DFT results

Q: What does HSE give for AgAl₃As₂Se₂ (space group P4̄m2)?
A: The electronic permittivity is 6.87, the refractive index is 2.62, the birefringence is 0.008, the reflectance below the gap is 0.200 and the electronic polarisability is 30.1 Å³ per formula unit.

Task: estimate the r²SCAN result for cubic LiI.
Answer: electronic permittivity 3.85
Experiment gives LiI (Fm-3m) an electronic permittivity of 3.8.

Q: What does r2SCAN shifted to the HSE06 gap give for Ba₂AgO₃ (space group Immm)?
A: The electronic permittivity is 17.9, the birefringence at long wavelengths is 4.669, the birefringence at 589 nm is 2.294, the onset of direct absorption at 1 per μm is 1.31 eV and the computed onset above band gap is 0.06 eV.

Q: What does r²SCAN give for Mg₄Sb₂O₉ (space group P3̄c1)?
A: The electronic permittivity is 3.38, the ionic permittivity is 5.86, the refractive index is 1.84, the birefringence is 0.006, the reflectance below the gap is 0.087 and the electronic polarisability is 17.1 Å³ per formula unit.